First-principles data

Within r2SCAN meta-GGA, Ir5ZnGa4 (space group P4/mmm) is found to have an average Bader volume of Ir of 17.9 Å³, an average Bader volume of Zn of 9.7 Å³ and an average Bader volume of Ga of 9.6 Å³.